Computed values

Task: estimate the DFT-r2SCAN result for BaAlSi4O3N5 in Cmc21.
Answer: root-mean-square displacement of silicon atoms along a at 298 K 0.055 Å, u_rms(Si) along b at 298 K 0.063 Å, root-mean-square displacement of silicon along the c axis at 298 K 0.053 Å, root-mean-square displacement of oxygen atoms along a at 298 K 0.110 Å, u_rms(O) along b at 298 K 0.069 Å and root-mean-square displacement of oxygen along the c axis at 298 K 0.090 Å

Q: What does DFT-r2SCAN give for monoclinic Ag2GaS3 in #9?
A: The root-mean-square displacement of silver atoms along a at 298 K is 0.177 Å, the u_rms(Ag) along b at 298 K is 0.151 Å, the root-mean-square displacement of silver along the c axis at 298 K is 0.163 Å, the root-mean-square displacement of gallium atoms along a at 298 K is 0.126 Å, the u_rms(Ga) along b at 298 K is 0.118 Å and the root-mean-square displacement of gallium along the c axis at 298 K is 0.120 Å.